Simulation summary

[DFT-r2SCAN] Mg3ZrZn4 (P4/mmm) (remark: metallic, and in good metals electrons carry most of the heat): bulk over shear modulus = 1.56, longitudinal sound speed = 5.11 km/s, transverse sound speed = 3.01 km/s, mean sound speed = 3.33 km/s, Debye temperature = 383 K, minimum lattice thermal conductivity = 0.92 W/(m K)